I-copper tungsten selenide
functional: derived from a calculation of effective masses (r2SCAN on HSE06+D3's structure, without spin-orbit coupling)
mean intralayer effective mass of holes with the r²SCAN functional: 0.84 mₑ

SiAsH (space group P3m1)
functional: derived from a calculation of effective masses (r2SCAN on HSE06+D3's structure, without spin-orbit coupling)
mean intralayer effective mass of holes with the r²SCAN functional: 1.56 mₑ